Calculations on Y8CuTe4Se3 (R-3m) with r2SCAN+rVV10 yield a formation energy of -1.60 eV/atom.
Calculations on Sb4Y5 (Cmce, #64) with r²SCAN yield a formation energy of -1.22 eV/atom.
With r²SCAN, we obtain for B3Pd7 (P63mc, #186) a formation energy of -0.25 eV/atom.
Calculations on smithsonite (CO3Zn) with r2SCANh yield a formation energy of -1.60 eV/atom. In the lab, it shows a formation enthalpy of -812.78 kJ/mol, or -1.6848 eV/atom (smithsonite, 298 K).
Calculations on BGe2Mo6 (P-31m, #162) with r²SCAN yield a formation energy of 0.23 eV/atom.
Calculations on Al3Si2O7(OH)3 (P-1) with r²SCAN yield a formation energy of -2.66 eV/atom.
Calculations on Bi3FO4 (C2/c, #15) with r²SCAN yield a formation energy of -1.50 eV/atom.
Calculations on bütschliite C2CaK2O6 with LDA yield a formation energy of -2.31 eV/atom.
Calculations on CuInMgSe4Zn (I-4, #82) with r2SCAN+rVV10 yield a formation energy of -0.82 eV/atom.
Calculations on NdTl (Pm-3m) with r²SCAN yield a formation energy of -0.51 eV/atom.
With r2SCAN+rVV10, we obtain for CoCsNpSe3 (Cmcm, #63) a formation energy of -1.32 eV/atom.
Calculations on Ca3F7 (C2/m) with r²SCAN yield a formation energy of -3.76 eV/atom.